First-principles data

We ran r2SCAN with the gap of HSE06, with independent particles on SnTl2O3 (Pnma) and found that its imaginary refractive index k of the film at 365 nm is 0.16 and its thin-film refractive index (n) at λ = 365 nm is 2.63.
We ran r2SCAN, with independent particles on Ni3S4 (Fd-3m) and found that its imaginary refractive index k of the film at 365 nm is 2.34 and its thin-film refractive index (n) at λ = 365 nm is 1.71.
When Hf2Te3 (R-3) is calculated with r2SCAN, with independent particles, the imaginary refractive index k of the film at 365 nm is 1.56 and the thin-film refractive index (n) at λ = 365 nm is 2.80.
We ran r2SCAN, with independent particles on bcc Fe (Im-3m) and found that its imaginary refractive index k of the film at 365 nm is 2.84 and its thin-film refractive index (n) at λ = 365 nm is 3.15.
We ran r2SCAN, with independent particles on In5Ag2Na (Immm) and found that its imaginary refractive index k of the film at 365 nm is 3.16 and its thin-film refractive index (n) at λ = 365 nm is 1.07.
We ran r2SCAN, with independent particles on Ba3Cu4As4 (C2/m) and found that its imaginary refractive index k of the film at 365 nm is 1.71 and its thin-film refractive index (n) at λ = 365 nm is 2.55.
We ran r2SCAN, with independent particles on TaZrB4 (P6/mmm) and found that its imaginary refractive index k of the film at 365 nm is 2.32 and its thin-film refractive index (n) at λ = 365 nm is 2.54.